Simulation summary

MS-PBEl predicts that Mn₃Fe₃PdNi (#63) (remark: another spin order may be lower) has a magnetic moment of 16.55 μB/formula unit.
r2SCAN+rVV10 predicts that SrBeSi₂S₆ (#140) has a magnetic moment of 0.00 μB/formula unit.
DFT-r2SCAN gives Nb₂FeC (#194) a magnetic moment of 2.11 μB/formula unit.
DFT (LDA) gives Mn₆AlGa (#123) (remark: other calculations of this phase find no net moment) a magnetic moment of 4.54 μB/formula unit.
DFT-r2SCAN predicts that CsKAuP (#40) has a magnetic moment of 0.00 μB/formula unit.
HSEsol predicts that Ba₂PdO₂Cl₂ (#139) has a magnetic moment of 0.00 μB/formula unit.
DFT-r2SCAN gives BaAgSb₂ (#129) a magnetic moment of 0.00 μB/formula unit.
r2SCAN+rVV10 gives SrP₃ (#12) a magnetic moment of 0.00 μB/formula unit.
DFT-PBEsol predicts that CrB-type HfAl has a magnetic moment of 0.00 μB/formula unit.
DFT-r2SCAN gives SrO (Pm-3m) a magnetic moment of 0.00 μB/formula unit.
r2SCAN+rVV10 predicts that Ni₃CrO₄(SO₄)₂ (#2) has a magnetic moment of 0.00 μB/formula unit.
r2SCAN+U gives Fr₂NiFeO₄ (#11) a magnetic moment of 0.00 μB/formula unit.